| Compound | Space group | Method | Result |
|---|---|---|---|
| TiWO<sub>5</sub> | No. 31 | PET-MAD-S 1.6 (machine-learned potential) | cell volume V (Z = 2) 183.2 Å³ |
| PdIn<sub>3</sub> | No. 71 | MACE-MPA-0 (machine-learned potential) | cell volume V (Z = 2) 187.2 Å³ |
| LaRh<sub>3</sub>B<sub>2</sub> | No. 191 | r2SCAN meta-GGA | cell volume V 81.78 Å³; number of atoms in the cell 6 |
| VNi | Pmma | GGA-PBEsol | cell volume V (Z = 2) 45.83 Å³; volume per atom 11.46 Å³ |
| CuCrSbO<sub>6</sub> | No. 102 | r2SCAN+U | cell volume V 184.3 Å³; number of formula units Z 2 |
| VO<sub>2</sub>(M1) | - | r2SCAN meta-GGA | cell volume V (Z = 4) 116.8 Å³ |
| AgGeF<sub>5</sub> | No. 82 | r2SCAN+rVV10 | cell volume V (Z = 2) 193.5 Å³; volume per atom 13.82 Å³ |
| Bi<sub>3</sub>SbS<sub>3</sub>Te<sub>3</sub> | No. 6 | rVV10 | cell volume V (Z = 1) 309.9 Å³ |
| AgInCl3Br | P1 | SevenNet-0+D3(BJ) (machine-learned potential) | cell volume V 175.0 Å³; number of atoms in the cell 6; volume per atom 29.17 Å³ |
| Lu<sub>2</sub>MoWN<sub>6</sub> | No. 146 | r2SCAN meta-GGA | cell volume V (hexagonal axes) 366.9 Å³; number of formula units Z 3 |
| Au<sub>2</sub>Bi<sub>3</sub> | No. 194 | mBEEF | cell volume V 266.2 Å³; number of formula units Z 2; volume per atom 26.62 Å³ |
| TcRu<sub>3</sub> | No. 194 | r2SCAN meta-GGA | cell volume V 109.1 Å³; number of formula units Z 2 |
| In<sub>2</sub>GaPSb<sub>2</sub> | No. 8 | r2SCAN0+SOC | cell volume V 348.2 Å³; number of atoms in the cell 12; volume per atom 29.02 Å³ |
| FeF<sub>3</sub> | No. 221 | r2SCAN+U | cell volume V 57.28 Å³; number of formula units Z 1 |
| Ta<sub>3</sub>VMoC<sub>5</sub> | No. 8 | r2SCAN meta-GGA | cell volume V (20 atoms) 212.4 Å³ |
| Hf<sub>6</sub>Se<sub>5</sub>S | No. 189 | PET-MAD-S 1.6 (machine-learned potential) | cell volume V 226.1 Å³; number of formula units Z 1 |
| VNb | P21/m | GGA-PBEsol | cell volume V 61.26 Å³; number of formula units Z 2 |
| TaNbC<sub>2</sub> | No. 166 | GGA-PBEsol | cell volume V (hexagonal axes) 131.8 Å³; number of formula units Z 3 |
| Ba<sub>2</sub>PtHfO<sub>6</sub> | No. 225 | HSEsol | cell volume V (Z = 4) 530.4 Å³ |
| Ta3O4 | P-1 | r2SCAN meta-GGA | cell volume V (Z = 2) 181.2 Å³; volume per atom 12.94 Å³ |
| YN2 | Fm-3m | GGA-PBEsol | cell volume V 162.0 Å³; number of formula units Z 4; volume per atom 13.50 Å³ |
| Cs<sub>3</sub>AuCl<sub>2</sub> | No. 139 | mBEEF | cell volume V (12 atoms) 558.8 Å³ |
| RuCu<sub>2</sub>Al<sub>3</sub> | No. 164 | r2SCAN meta-GGA | cell volume V 78.12 Å³; number of atoms in the cell 6 |
| ScAsO<sub>4</sub> | No. 63 | GGA-PBEsol | cell volume V 307.3 Å³; number of formula units Z 4; volume per atom 12.81 Å³ |
| AlGe<sub>2</sub>As | No. 25 | r2SCAN+rVV10 | cell volume V (12 atoms) 273.6 Å³ |
| CuAlCr<sub>4</sub>S<sub>8</sub> | No. 216 | PET-OMat-S (machine-learned potential) | cell volume V 985.9 Å³; number of formula units Z 4 |
| PtNiGe<sub>2</sub> | No. 31 | GGA-PBEsol | cell volume V 118.1 Å³; number of atoms in the cell 8 |
| KNa<sub>4</sub>SnSb<sub>3</sub> | No. 14 | r2SCAN+rVV10 | cell volume V 1101 Å³; number of formula units Z 4 |
| PdSnTe | No. 198 | r2SCAN+rVV10 | cell volume V 279.6 Å³; number of formula units Z 4; volume per atom 23.30 Å³ |
| Nb<sub>4</sub>AlC<sub>2</sub>S | No. 187 | r2SCAN meta-GGA | cell volume V (Z = 1) 113.6 Å³ |
| Sr<sub>2</sub>CaIn<sub>2</sub>As<sub>4</sub> | No. 12 | r2SCAN meta-GGA | cell volume V (18 atoms) 526.1 Å³ |
| Hf2Zr2C3N | R3m | GGA-PBEsol | cell volume V (hexagonal axes) 293.4 Å³; number of atoms in the cell 24 |